Calculated properties

RbSb2 in C2/m
functional: r2SCAN+rVV10
cV(298 K): 0.223 kJ/(kg K)

orthorhombic Cr₂IrAl₂B₂ in Cmmm, no. 65
functional: DFT-r2SCAN
intraband plasma frequency: 3.61 eV
root-mean-square Fermi velocity: 4.37 ×10⁵ m/s
electrical resistivity times electron MFP: 18.3 ×10⁻¹⁶ Ω m²
min. plasma freq.: 1.59 eV
maximum plasma frequency: 4.79 eV
ρ × λ (best axis): 10.6 ×10⁻¹⁶ Ω m²